| Formula | Space group | System | Method | Remark | Result |
|---|---|---|---|---|---|
| BaNiO2 | Cmcm | holes | r²SCAN+U with spin–orbit coupling | - | Seebeck coefficient at 600 K (doping 1e+18 per cm³) 741 μV/K; Seebeck coefficient at 600 K (doping 1e+19 per cm³) 543 μV/K; Seebeck coefficient at 600 K (doping 1e+20 per cm³) 346 μV/K; Seebeck coefficient at 600 K (doping 1e+21 per cm³) 158 μV/K |
| YNiHfN<sub>3</sub> | C2/m | spin-paired calculation | r2SCAN | - | density 8.93 g/cm³; cohesive energy 6.27 eV/atom; states at Fermi level 0.138 per eV per atom |
| Rb<sub>2</sub>PdP<sub>2</sub> | Cmcm | (010) surface plane | r²SCAN+rVV10 | - | surface ionization energy 1.60 eV |
| amorphous La2Si2O7 | - | Cu on Si's site, mean over sites | HSE06 | this method missed its lab check; a learned potential made the glass | vertical level above valence band (charge 0 to -1) 3.02 eV; vertical level below conduction band (charge 0 to -1) 2.88 eV; vertical level above valence band (charge -1 to -2) 3.37 eV; vertical level below conduction band (charge -1 to -2) 2.47 eV; vertical level above valence band (charge -2 to -1) 0.60 eV; vertical level below conduction band (charge -2 to -1) 5.24 eV |
| Sc<sub>2</sub>Te | P6<sub>3</sub>/mmc | - | r²SCAN+rVV10 | - | volume 25.9 Å³ per atom |
| Fr<sub>2</sub>Li<sub>2</sub>P<sub>2</sub>S<sub>6</sub> | C2/m | - | r²SCAN+rVV10 | - | energy above hull 22 meV/atom; density 3.56 g/cm³; formation energy with spin-orbit coupling -1.040 eV/atom |
| GaCr<sub>2</sub>VO<sub>6</sub> | R3 | - | r²SCAN+U | - | net magnetic moment 0.00 μB per atom |
| MgGaAlGe | R3m | - | r2SCAN | - | calculated band gap 0.00 eV |
| Ti<sub>8</sub>SiC<sub>3</sub> | R-3m | - | r2SCAN | - | density of states within about 0.4 eV of the Fermi level 0.654 states/eV per atom |
| Pd<sub>8</sub>Zn<sub>2</sub>P | P4/mmm | - | r2SCAN | - | mean Bader basin volume (Pd) 15.8 Å³; mean Bader basin volume (Zn) 11.4 Å³; mean Bader basin volume (P) 12.0 Å³ |
| ScIn<sub>3</sub>Se<sub>4</sub>Te<sub>2</sub> | Cm | - | rev-vdW-DF2 | - | calculated band gap 0.00 eV |
| AgCoF<sub>4</sub> | Cmmm | - | r²SCAN+U | - | energy above hull 27 meV/atom; density 4.87 g/cm³ |